DFT results

Cs$_{2}$HAsO$_{4}$·2H$_{2}$O (space group P2$_{1}$/c, monoclinic); r2SCAN+rVV10; unit cell volume (Z = 4): 779.5 Å³
B$_{4}$N$_{2}$PAs (space group Cm, monoclinic); PET-OMat-S (machine-learned potential); unit cell volume: 167.3 Å³; number of atoms in the cell: 16; volume per atom: 10.45 Å³
ordered In$_{0.25}$Ga$_{1.25}$Al$_{0.5}$O$_{3}$ (space group P1, triclinic); MACE-MPA-0 (machine-learned potential); unit cell volume (20 atoms): 206.6 Å³
L10 TiGa; PBEsol; cell volume (Z = 1): 30.23 Å³
body-centered cubic Pt; r²SCAN; unit cell volume (2 atoms): 31.15 Å³
ordered Zr$_{2}$As$_{0.5}$P$_{0.5}$ (space group Imma, orthorhombic); r2SCAN+SOC; cell volume V (24 atoms): 461.1 Å³
PbZrSi$_{2}$O$_{7}$ (space group C2, monoclinic); r²SCAN; unit-cell volume: 287.7 Å³; number of formula units Z: 2
Zn3SnTe4 (space group I-42m); PET-OMat-S (machine-learned potential); cell volume: 535.0 Å³; number of formula units Z: 2; volume per atom: 33.44 Å³
Mg2BiSbO6 (space group R-3); HSE06; unit cell volume (hexagonal axes, Z = 3): 376.1 Å³
ordered InP$_{0.75}$Sb$_{0.25}$ (space group I$\bar{4}$2m, tetragonal); PBE+D3(BJ); unit cell volume: 446.8 Å³; number of atoms in the cell: 16; volume per atom: 27.92 Å³
Cs₂PdI₂Cl₂ (space group Cmce); r2SCAN+rVV10; unit cell volume (28 atoms): 1036 Å³
SiC (space group R$\bar{3}$m, rhombohedral); PBE+D4; volume of the conventional unit cell (hexagonal axes, 12 atoms): 130.2 Å³
Sc$_{3}$CuZn$_{3}$Si$_{2}$ (space group P$\bar{6}$2m, hexagonal); PET-MAD-S 1.6 (machine-learned potential); cell volume: 145.6 Å³; number of atoms in the cell: 9
D03 Mn$_{3}$Si; LDA; unit cell volume (Z = 4): 165.8 Å³
CuAgHgSnS$_{4}$ (space group I$\bar{4}$, tetragonal); GAM; volume of the unit cell: 396.6 Å³; number of formula units Z: 2
SnSi$_{3}$ (space group P2/m, monoclinic); LDA; volume of the unit cell: 182.3 Å³; number of formula units Z: 2
ScHgInC2 (space group P-4m2); TPSS; conventional cell volume: 90.13 Å³; number of formula units Z: 1
In$_{4}$Al$_{3}$P$_{3}$As$_{4}$ (space group R3m, rhombohedral); PET-OMat-S (machine-learned potential); unit cell volume (hexagonal axes): 1073 Å³; number of atoms in the cell: 42; volume per atom: 25.56 Å³
quaternary Heusler MnCoRhSn (space group F$\bar{4}$3m, cubic); r²SCAN; volume of the unit cell (16 atoms): 231.0 Å³; volume per atom: 14.44 Å³
La$_{2}$MoO$_{6}$ (space group I$\bar{4}$2m, tetragonal); PET-OMAD-S (machine-learned potential); unit cell volume: 303.3 Å³; number of atoms in the cell: 18
PbGeO$_{3}$ (space group P2$_{1}$/c, monoclinic); r2SCAN+rVV10; unit cell volume: 318.6 Å³; number of atoms in the cell: 20
Ca$_{2}$Fe$_{2}$O$_{5}$ (space group Pmc2$_{1}$, orthorhombic); r2SCAN+U+rVV10; cell volume (18 atoms): 226.4 Å³; volume per atom: 12.58 Å³
Hf$_{2}$ZrSnTe$_{8}$ (space group P2/m, monoclinic); PBE+D3(BJ); cell volume V: 357.3 Å³; number of atoms in the cell: 12
K$_{2}$AuSbBr$_{6}$ (space group P1, triclinic); r2SCAN+rVV10; conventional cell volume (Z = 1): 337.4 Å³
SrPdMnGe$_{2}$ (space group I$\bar{4}$m2, tetragonal); MACE-MPA-0 (machine-learned potential); unit cell volume: 201.0 Å³; number of atoms in the cell: 10
La3Rh2IrSn3 (space group P-62m); r²SCAN; volume of the unit cell (Z = 1): 207.6 Å³
NbZrAg (space group I4mm, tetragonal); PBEsol; conventional cell volume (Z = 2): 111.0 Å³; volume per atom: 18.50 Å³
AgBiF$_{4}$ (space group I4$_{1}$/amd, tetragonal); r²SCAN; unit cell volume (Z = 4): 363.6 Å³
tetragonal BaNi$_{2}$P$_{4}$; r²SCAN; cell volume (14 atoms): 245.6 Å³
Sr7ZnMn16F48 (space group P31m); r²SCAN; unit cell volume: 1096 Å³; number of formula units Z: 1; volume per atom: 15.22 Å³
B$_{2}$P (space group R32, rhombohedral); PBE; unit cell volume (hexagonal axes, 54 atoms): 587.5 Å³
BaSb2 (space group P21/m); r2SCAN+rVV10; unit-cell volume (Z = 2): 211.7 Å³